We ran HSE06+SOC on hole transport in rhombohedral K2LiAlH6 (R-3m, #166) and found that its Seebeck coefficient S at room temperature and doping concentration 1e+18 cm⁻³ is 568 μV/K, its Seebeck coefficient S at room temperature and doping concentration 1e+19 cm⁻³ is 370 μV/K, its Seebeck coefficient S at room temperature and doping concentration 1e+20 cm⁻³ is 183 μV/K and its Seebeck coefficient S at room temperature and doping concentration 1e+21 cm⁻³ is 59 μV/K.

We ran r2SCAN+SOC on hole transport in tetradymite-type Sb2Te2Se (remark: The undoped crystal's own electrons and holes change the coefficient by 10 μV/K or more up to 10¹⁸ per cm³ at 300 K, up to 10¹⁹ at 600 K and up to 10²⁰ at 900 K, and the second set's often at heavier doping and lower temperature too. Those values hang on the gap, and on giving electrons and holes the same relaxation time. r2SCAN usually makes a gap too narrow. HSE06 gives these bands a gap of 0.03 eV) and found that its Seebeck coefficient S at room temperature and doping concentration 1e+18 cm⁻³ is 198 μV/K, its Seebeck coefficient S at room temperature and doping concentration 1e+19 cm⁻³ is 124 μV/K, its Seebeck coefficient S at room temperature and doping concentration 1e+20 cm⁻³ is 127 μV/K and its Seebeck coefficient S at room temperature and doping concentration 1e+21 cm⁻³ is 36 μV/K.

When hole transport in trigonal BaTiTeO6 (P312, #149) is calculated with HSE06+SOC, the Seebeck coefficient S at room temperature and doping concentration 1e+18 cm⁻³ is 700 μV/K, the Seebeck coefficient S at room temperature and doping concentration 1e+19 cm⁻³ is 502 μV/K, the Seebeck coefficient S at room temperature and doping concentration 1e+20 cm⁻³ is 310 μV/K and the Seebeck coefficient S at room temperature and doping concentration 1e+21 cm⁻³ is 141 μV/K.

When electrons in Ca2AgTaO6 (P21/m) is calculated with r2SCAN+SOC (remark: The undoped crystal's own electrons and holes change the coefficient by 10 μV/K or more up to 10¹⁸ per cm³ at 600 K and up to 10¹⁹ at 900 K, and the second set's often at heavier doping and lower temperature too. Those values hang on the gap, and on giving electrons and holes the same relaxation time. r2SCAN usually makes a gap too narrow. HSE06 gives these bands a gap of 1.67 eV), the Seebeck coefficient S at room temperature and doping concentration 1e+18 cm⁻³ is -576 μV/K, the Seebeck coefficient S at room temperature and doping concentration 1e+19 cm⁻³ is -379 μV/K, the Seebeck coefficient S at room temperature and doping concentration 1e+20 cm⁻³ is -193 μV/K and the Seebeck coefficient S at room temperature and doping concentration 1e+21 cm⁻³ is -71 μV/K.